Simulation summary

## ScF3 (Pm-3m), O on F's site
r²SCAN with HSE06 band edges results
unpaired electrons (charge +2): 1
unpaired electrons (charge +1): 2
unpaired electrons (charge 0): 1
unpaired electrons (charge -1): 0.00

## monoclinic CaO₂₁P₆Ta₂ (C2/m, No. 12), F(O), site 4i at 0.28 0 0.46
r²SCAN with HSE06 band edges results
remark: further charges may be stable; Its formation energy is below zero at every Fermi level, so either the crystal takes up this defect in bulk, or a competing phase that would limit it isn't listed
unpaired electrons (charge +1): 0.00
unpaired electrons (charge 0): 1

## monoclinic La₂O₇Zr₂ (C2/m, No. 12), V(O), site 2c at 0 0 0.5
r²SCAN with HSE06 band edges results
unpaired electrons (charge +2): 0.00
unpaired electrons (charge +1): 1
unpaired electrons (charge 0): 0.00
unpaired electrons (charge -1): 1
unpaired electrons (charge -2): 2

## Zn4Se3S (R3m), Zn vacancy, site 3a at 0 0 0.25
r²SCAN with HSE06 band edges results
unpaired electrons (charge -1): 1
unpaired electrons (charge -2): 0.00

## Ag2Mo2O7 (P-1), Nb on Mo's site, site 2i at 0.24 0.73 0.04
r²SCAN with HSE06 band edges results
unpaired electrons (charge 0): 1
unpaired electrons (charge -1): 0.00

## SrTiSiO5 (C2/c), Ti vacancy
r²SCAN with HSE06 band edges results
remark: further charges may be stable
unpaired electrons (charge +3): 1
unpaired electrons (charge +2): 0.00
unpaired electrons (charge +1): 1
unpaired electrons (charge -4): 0.00

## tetragonal ordered BeTe₀.₇₅Se₀.₂₅ (P-4m2, No. 115), substitutional vanadium on the Be site, site 2g at 0 0.5 0.61
r²SCAN with HSE06 band edges results
unpaired electrons (charge +1): 2
unpaired electrons (charge 0): 3
unpaired electrons (charge -1): 4

## Ba4Sb6O19 (I23), W on Sb's site
r²SCAN with HSE06 band edges results
remark: further charges may be stable
unpaired electrons (charge +1): 0.00
unpaired electrons (charge 0): 1